First-principles data

- cubic U4CoGa12 in Im-3m, no. 229: r²SCAN formation energy from the elements -0.41 eV per atom
- hexagonal Tb3CuSiS7 in P6_3, no. 173: r²SCAN average electron effective mass 0.82 m₀
- 4H-silicon carbide, S_C-N_i complex: r²SCAN metastable (+1/0) defect level above the top of the valence band 2.43 eV, metastable acceptor ionization energy (0/-1) 2.34 eV
- monoclinic Sr2InNpS6 in P2_1/c, no. 14: r2SCAN+rVV10 In quadrupolar coupling constant C_Q (absolute value) 57.8 MHz, highest In NQR frequency 9.63 MHz
- a-Sr0.6Si0.4O1.4 on gallium nitride: dielectric-dependent PBE0 (remark: a learned potential made the glass) calculated insulator band gap 6.364 eV
- tetragonal BaRh2SnGe in I4mm, no. 107: r²SCAN imaginary part of the interband dielectric function at 3 eV 11, imaginary part of the interband dielectric function at 5 eV 5.6
- cubic AgCu3Ni4O12 in Im-3, no. 204: r2SCAN+U crystal density 6.49 g cm⁻³
- tetragonal ScPdGa5 in P4/mmm, no. 123: MS1 cell volume per atom 17.2 Å³ per atom
- monoclinic CsAg3Te3 in C2/m, no. 12: r²SCAN bulk modulus B_0 21 GPa
- trigonal Ta5NbC3 in P31m, no. 157: r²SCAN shear modulus G 145 GPa, Young's modulus 368 GPa
- orthorhombic Sc3O4I in Cmcm, no. 63: r²SCAN formation energy from the elements -3.39 eV per atom
- tetragonal Sc2ZrGaO in P4/mmm, no. 123: MACE-MPA-0 (machine-learned potential) lowest zone-center optical phonon frequency (negative if imaginary) 128.8 1/cm
- orthorhombic HgCd2SeS2 in Cmc2_1, no. 36: HSE06 + spin-orbit coupling a-axis electrical conductivity per relaxation time σ/τ of the undoped material at 900 K 0.0014 ×10¹⁸ per Ω m s, σ_bb/τ at zero doping and T = 900 K 0.0013 ×10¹⁸ per Ω m s, intrinsic σ/τ along c at 900 K 0.0014 ×10¹⁸ per Ω m s
- boron nitride (0001) (P6_3/mmc)/silica(101) (P4_12_12) stack: r2SCAN+rVV10 minimum distance across the interface d_min 1.49 Å, interfacial dipole energy -2.58 eV
- Ca2Ni3IrGa4 in P-4m2: r²SCAN color coordinate L* 84, CIE a* 0.00, yellowness (b*) 9, CIELAB chroma C* 9
- a-Nb0.63Si0.24La0.13Ox: r2SCAN+rVV10 (remark: a learned potential made the glass) average Born dynamical charge of lanthanum 4.41 e, average Born dynamical charge of niobium 5.68 e, average Born dynamical charge of oxygen -2.26 e, average Born dynamical charge of silicon 3.86 e
- C10H10Au2Cl2N2Se2 in P-1: rVV10 (remark: without LO-TO splitting) highest optical phonon frequency at Γ 3376 1/cm
- rhombohedral LiPa3U3S8 in R-3m, no. 166: r²SCAN hull distance 37 meV per atom, cohesive energy E_c 5.83 eV per atom, crystal density 8.16 g cm⁻³
- monoclinic RbNaMgBr4 in P2_1/m, no. 11: r2SCAN+rVV10 cell volume per atom 32.3 Å³ per atom
- cubic ScCo4Zn in F-43m, no. 216, +4.5% uniaxial strain along [111]: PET-OMat-S (machine-learned potential) strain-induced change in total energy 11.51 meV per atom, axial stress under uniaxial loading (tensile positive) 6.275 GPa
- tetragonal Sc4NbRu5 in P4/mmm, no. 123: r²SCAN formation energy from the elements -0.59 eV per atom
- tetragonal Ra2CaCu2HgO6 in P4/mmm, no. 123: r²SCAN calculated bandgap energy 0.24 eV
- hexagonal MoNiP in P-62m, no. 189: r²SCAN phonon energy ħω below which 50% of the resistivity ρ(77 K) arises 19 meV
- monoclinic Ba2SnO3 in P2_1/c, no. 14: HSE calculated smallest direct band-gap energy E_g,dir 3.10 eV, calculated band gap including spin-orbit coupling 3.10 eV
- monoclinic Ba2CaIn2As4 in C2/m, no. 12, at 300 K: r2SCAN+rVV10 Λ_median of heat-carrying phonons 25 nm, median heat-carrier speed 1.9 km s⁻¹, median relaxation time of heat-carrying phonons 11 ps
- matlockite-type BaFCl in P4/nmm, no. 129: GGA-PBEsol ε_s 8.8
- P6/mmm LaGa2(10-12) on Fd-3m CoCr2O4(100): r2SCAN+rVV10 with HSE06 band edges (remark: this method failed a lab check: a barrier's change between two metals on one substrate) electron barrier height 1.60 eV, hole barrier height 2.26 eV
- monoclinic Sr7CuTi6Ir2O24 in Cm, no. 8: r²SCAN shear modulus G 89 GPa, Young's modulus 226 GPa
- monoclinic CsMnTe2 in C2/m, no. 12: r2SCAN+rVV10 shifted to the HSE06 gap calculated energy difference ΔE (absorption onset minus band gap) 0.61 eV, photon energy at which the direct absorption coefficient reaches 10 μm⁻¹ 1.00 eV, direct absorption coefficient at 589 nm 13 per μm, ideal solar conversion efficiency of a 0.5 micron thick PV cell without phonon-assisted absorption 4.9 %
- orthorhombic antiperovskite Ba3GeO: r2SCAN+rVV10 and r2SCAN Fröhlich coupling constant α for electrons 0.699, electron polaron binding energy 15 meV, electron polaron effective mass 0.43 m₀, α_h 0.968, E_bind of the hole polaron 21 meV, effective LO phonon energy ħω_LO 21 meV
- monoclinic Co2AuTa4Se12 in C2/m, no. 12: r2SCAN+rVV10 cell volume per atom 21.5 Å³ per atom
- chalcopyrite ZnSiSb2: HISS calculated lowest direct band-gap energy E_dir 1.656 eV